Calculated properties

1. hexagonal perovskite Nb4Ba5O15: DFT (r2SCAN) vibrational entropy S_vib at T = 50 K 48 J/(mol K), vibrational entropy S_vib at T = 100 K 168 J/(mol K), vibrational entropy S_vib at T = 200 K 394 J/(mol K), vibrational entropy S_vib at T = 298 K 571 J/(mol K), vibrational entropy S_vib at T = 600 K 941 J/(mol K), vibrational entropy S_vib at T = 1000 K 1236 J/(mol K)
2. CH3KN2O [Pbca, no. 61]: r2SCAN+rVV10 vibrational entropy S_vib at T = 50 K 12.0 J/(mol K), vibrational entropy S_vib at T = 100 K 39.2 J/(mol K), vibrational entropy S_vib at T = 200 K 83.2 J/(mol K), vibrational entropy S_vib at T = 298 K 117.6 J/(mol K), vibrational entropy S_vib at T = 600 K 199.2 J/(mol K), vibrational entropy S_vib at T = 1000 K 275.2 J/(mol K)
3. RhSrSb [Pnma, no. 62]: r2SCAN+rVV10, harmonic, at constant volume harmonic heat capacity CV at 298 K (r2SCAN) 72.6 J/(mol K)
4. Ga2BeCo4Ti [P4/mmm, no. 123]: r2SCAN, harmonic, at constant volume harmonic heat capacity CV at 298 K (r2SCAN) 176.8 J/(mol K)
5. Al8NbHf3 [R3m, no. 160]: DFT (r2SCAN) hull distance 32 meV/atom, energy of cohesion 4.99 eV atom⁻¹, D(EF) 0.43 per eV per atom, bare electronic specific heat coefficient γ 12.2 mJ/(mol K²), density ρ 6.97 g/cm3, formation energy E_f calculated with spin–orbit coupling (SOC) -0.469 eV atom⁻¹
6. Sc4GeS2 [Cmcm, no. 63]: DFT (r2SCAN) hull distance 27 meV/atom, energy of cohesion 5.24 eV atom⁻¹, D(EF) 0.65 per eV per atom, bare electronic specific heat coefficient γ 10.78 mJ/(mol K²), density ρ 3.87 g/cm3
7. MoZrGe [Pnma, no. 62]: PET-MAD, by thermodynamic integration melting temperature Tm calculated with a foundation potential 2237 K, uMLIP-predicted latent heat of melting 138.6 kJ/mol, volume change on melting (universal potential) 7.2 %
8. InAg2MgBa [I-4m2, no. 119]: DFT (r2SCAN) hull distance 77 meV/atom, energy of cohesion 2.67 eV atom⁻¹, D(EF) 0.54 per eV per atom, bare electronic specific heat coefficient γ 6.40 mJ/(mol K²), density ρ 6.14 g/cm3
9. PtMgRa2O6 [Fm-3m, no. 225]: DFT (r2SCAN) hull distance 11 meV/atom, energy of cohesion 4.75 eV atom⁻¹, D(EF) 0.23 per eV per atom, bare electronic specific heat coefficient γ 5.5 mJ/(mol K²), density ρ 9.20 g/cm3, formation energy E_f calculated with spin–orbit coupling (SOC) -2.024 eV atom⁻¹
10. ZnCu2Hf [Fm-3m, no. 225]: PET-OMAD-S (machine-learned potential) min. optical phonon freq. at Γ (imag. as negative) 140.6 1/cm, linear CTE α_avg (300 K) 14.36 ppm/°C, thermodynamic Grüneisen parameter γth at room temperature 2.037, heat capacity at room temperature under constant pressure 98.24 J/(mol K), 298.15 K entropy 151.88 J/(mol K)
11. Al8Sr3Ba [R3m, no. 160]: DFT (r2SCAN) hull distance 37 meV/atom, energy of cohesion 3.28 eV atom⁻¹, D(EF) 0.49 per eV per atom, bare electronic specific heat coefficient γ 13.7 mJ/(mol K²), density ρ 3.55 g/cm3
12. SrBaSb4 [Pm, no. 6]: r2SCAN+rVV10 hull distance 3 meV/atom, energy of cohesion 3.42 eV atom⁻¹, D(EF) 0.06 per eV per atom, bare electronic specific heat coefficient γ 0.84 mJ/(mol K²), density ρ 5.87 g/cm3, formation energy E_f calculated with spin–orbit coupling (SOC) -0.861 eV atom⁻¹
13. Cs2KMnC6N6 [P21/c, no. 14]: DFT (r2SCAN) Cv (T = 50 K) 117 J/(mol K), Cv (T = 100 K) 186 J/(mol K), Cv (T = 200 K) 269 J/(mol K), Cv (T = 298 K) 306 J/(mol K), Cv (T = 600 K) 344 J/(mol K), Cv (T = 1000 K) 368 J/(mol K)
14. amorphous Ge13Se55Te32: r2SCAN+rVV10 (remark: a learned potential made the glass) phonon contribution to the entropy at room temperature 5.42 k_B per atom, ZPVE 23.2 meV/atom
15. Co10GeB3 [Fm-3m, no. 225]: DFT (r2SCAN) hull distance 61 meV/atom, energy of cohesion 5.06 eV atom⁻¹, D(EF) 1.08 per eV per atom, bare electronic specific heat coefficient γ 35.6 mJ/(mol K²), density ρ 8.36 g/cm3
16. Ag7Sc [Fm-3m, no. 225]: DFT (r2SCAN) hull distance 107 meV/atom, energy of cohesion 3.02 eV atom⁻¹, D(EF) 0.29 per eV per atom, bare electronic specific heat coefficient γ 5.52 mJ/(mol K²), density ρ 9.33 g/cm3
17. PdMo5V6 [Immm, no. 71]: DFT (r2SCAN) hull distance 2 meV/atom, energy of cohesion 5.17 eV atom⁻¹, D(EF) 0.52 per eV per atom, bare electronic specific heat coefficient γ 14.6 mJ/(mol K²), density ρ 8.67 g/cm3
18. Ca2GaSbP [P21/m]: r2SCAN+rVV10 hull distance 120 meV/atom, energy of cohesion 3.68 eV atom⁻¹, D(EF) 0.38 per eV per atom, bare electronic specific heat coefficient γ 4.50 mJ/(mol K²), density ρ 3.77 g/cm3, formation energy E_f calculated with spin–orbit coupling (SOC) -0.924 eV atom⁻¹
19. Mg3Zn7Ga2 [R-3m]: DFT (r2SCAN) hull distance 72 meV/atom, energy of cohesion 1.81 eV atom⁻¹, D(EF) 0.28 per eV per atom, bare electronic specific heat coefficient γ 7.8 mJ/(mol K²), density ρ 5.62 g/cm3
20. Zn3PdCa2 [R-3m, no. 166]: DFT (r2SCAN) hull distance 36 meV/atom, energy of cohesion 2.56 eV atom⁻¹, D(EF) 0.55 per eV per atom, bare electronic specific heat coefficient γ 7.80 mJ/(mol K²), density ρ 5.54 g/cm3
21. TiSe2 [R-3m, no. 166], two-dimensional crystal, 1-layer-thick film: PBEsol+DMFT Sommerfeld coefficient 2.580 mJ/(mol K²)
22. Ir2FeMg [Fm-3m, no. 225]: DFT (r2SCAN) hull distance 16 meV/atom, energy of cohesion 5.44 eV atom⁻¹, D(EF) 0.32 per eV per atom, bare electronic specific heat coefficient γ 3.00 mJ/(mol K²), density ρ 13.83 g/cm3, formation energy E_f calculated with spin–orbit coupling (SOC) -0.269 eV atom⁻¹
23. Mg2CoSn [P63/mmc], -0.5% biaxial strain in the (0001) plane: PBEsol+DMFT Sommerfeld coefficient 6.860 mJ/(mol K²)
24. Sn4V [I-42m, no. 121], uniaxial ε_[100] = +2%, ε⊥ = 0: PBEsol+DMFT Sommerfeld coefficient 16.630 mJ/(mol K²)